Calculated properties

Tb₅Tl₃ (space group P6₃/mcm, no. 193) / r2SCAN meta-GGA / D(EF): 1.13 per eV per atom
Al₃Cr (space group I4/mmm, no. 139) / r2SCAN meta-GGA / D(EF): 0.27 per eV per atom
Ba3GaAlGe2 (space group Imm2) / r2SCAN meta-GGA / D(EF): 0.35 per eV per atom
Li5Zr3S8 (space group R-3m) / r2SCAN meta-GGA / D(EF): 0.28 per eV per atom
Co₂Ga₂Sn (space group P3̄m1, no. 164) / r2SCAN meta-GGA / D(EF): 0.55 per eV per atom
Cu2RuCl6 (space group R-3) / r2SCAN+rVV10 / D(EF): 0.52 per eV per atom
Al₅CuRh₄ (space group P4/mmm, no. 123) / r2SCAN meta-GGA / D(EF): 0.21 per eV per atom
V2PtN (space group R-3m) / r2SCAN meta-GGA / D(EF): 0.62 per eV per atom
Nb₃S₆W (space group P6₃22, no. 182) / r2SCAN meta-GGA / D(EF): 0.18 per eV per atom
Ga₁₆Mg₁₃ (space group I4̄3m, no. 217) / r2SCAN meta-GGA / D(EF): 0.38 per eV per atom
TaRhIrCu (space group F-43m) / r2SCAN meta-GGA / D(EF): 0.16 per eV per atom
AuNSc₃ (space group Pm3̄m, no. 221) / r2SCAN meta-GGA / D(EF): 1.21 per eV per atom